Calculated properties

formula & space group & theory & result \\
\hline
Pd2SnBi & Pmmn & r²SCAN & unscreened Drude plasma energy 5.67 eV; lowest unscreened intraband plasma energy over electric-field directions 5.21 eV; position of the lowest plasmon resonance 14.43 eV; localized surface plasmon resonance quality factor −ε1/ε2 at 633 nm 1.1; solar absorptance of an opaque sample 27 %; daylight transmittance of a 10 nm film 28 % \\
Sc2PdSi3 & Fmmm & r²SCAN & unscreened Drude plasma energy 3.31 eV; lowest unscreened intraband plasma energy over electric-field directions 3.20 eV; position of the lowest plasmon resonance 15.69 eV; solar absorptance of an opaque sample 49 %; daylight transmittance of a 10 nm film 22 %; width of the hyperbolic region 0.00 eV \\